First-principles data

## CaMg2As2 (space group P-3m1)
HSE06+SOC results
electrical conductivity per relaxation time σ/τ of the undoped material at 900 K: 0.00010 ×10¹⁸ per Ω m s

## ZrSe₃ (space group P2₁/m)
r2SCAN+SOC results
remark: The undoped crystal's own electrons and holes change the coefficient by 10 μV/K or more up to 10¹⁸ per cm³ at 600 K and up to 10¹⁹ at 900 K, and the second set's often at heavier doping and lower temperature too. Those values, of which some even have their sign reversed, hang on the gap, and on giving electrons and holes the same relaxation time. r2SCAN usually makes a gap too narrow. HSE06 gives these bands a gap of 0.93 eV
σ/τ (no doping, third principal direction, T = 300 K): 1.5e-05 ×10¹⁸ per Ω m s
σ/τ (no doping, third principal direction, T = 600 K): 0.0066 ×10¹⁸ per Ω m s
σ/τ (no doping, third principal direction, T = 900 K): 0.056 ×10¹⁸ per Ω m s

## TaNiB₂ (space group Pnma)
HSE06+SOC results
electrical conductivity per relaxation time σ/τ of the undoped material at room temperature: 230 ×10¹⁸ per Ω m s
electrical conductivity per relaxation time σ/τ of the undoped material at 600 K: 230 ×10¹⁸ per Ω m s
electrical conductivity per relaxation time σ/τ of the undoped material at 900 K: 230 ×10¹⁸ per Ω m s

## Ag2SnSiTe4 (space group Fmm2)
r2SCAN+SOC results
remark: The undoped crystal's own electrons and holes change the coefficient by 10 μV/K or more up to 10¹⁸ per cm³ at 600 K and up to 10¹⁹ at 900 K, and the second set's often at heavier doping and lower temperature too. Those values, of which some even have their sign reversed, hang on the gap, and on giving electrons and holes the same relaxation time. r2SCAN usually makes a gap too narrow. HSE06 gives these bands a gap of 0.70 eV
electrical conductivity per relaxation time σ/τ of the undoped material at room temperature: 0.00040 ×10¹⁸ per Ω m s
electrical conductivity per relaxation time σ/τ of the undoped material at 600 K: 0.075 ×10¹⁸ per Ω m s
electrical conductivity per relaxation time σ/τ of the undoped material at 900 K: 0.57 ×10¹⁸ per Ω m s